[r²SCAN] Fe6Mo2P3 (Pmmn): mean Bader basin volume (Mo) = 14.0 Å³, mean Bader basin volume (Fe) = 10.5 Å³, mean Bader basin volume (P) = 13.9 Å³
[r2SCAN+rVV10] AuNb2Te4 (C2/m): mean Bader basin volume (Au) = 22.5 Å³, mean Bader basin volume (Nb) = 16.0 Å³, mean Bader basin volume (Te) = 29.7 Å³
[r2SCAN+rVV10] ordered Sn1.5Ge0.5S3 (P2_1/m): mean Bader basin volume (Sn) = 18.0 Å³, mean Bader basin volume (Ge) = 20.6 Å³, mean Bader basin volume (S) = 27.1 Å³
[r2SCAN+U+rVV10] TiGa2F6 (C2/m): mean Bader basin volume (Ga) = 22.4 Å³, mean Bader basin volume (Ti) = 6.5 Å³, mean Bader basin volume (F) = 14.1 Å³